DFT results

1. SrLaZn10 (Pmmm): r²SCAN ΔE_hull 10 meV atom⁻¹, cohesion energy 2.00 eV per atom, D(EF) 0.34 per eV per atom, bare electronic specific heat coefficient γ 9.6 mJ/(mol K²), crystal density 6.76 g/cm³
2. Ca4RhBi (C2/c): r²SCAN ΔE_hull 41 meV atom⁻¹, cohesion energy 3.29 eV per atom, D(EF) 0.38 per eV per atom, bare electronic specific heat coefficient γ 5.34 mJ/(mol K²), crystal density 4.20 g/cm³, formation energy with SOC -0.598 eV per atom
3. orthorhombic YFeGe2 (Pnma): r²SCAN ΔE_hull 52 meV atom⁻¹, cohesion energy 4.64 eV per atom, D(EF) 0.33 per eV per atom, bare electronic specific heat coefficient γ 3.12 mJ/(mol K²), crystal density 6.66 g/cm³
4. triclinic Mg2MnN3 (P-1): PBEsol+DMFT linear specific heat coefficient γ 14.250 mJ/(mol K²)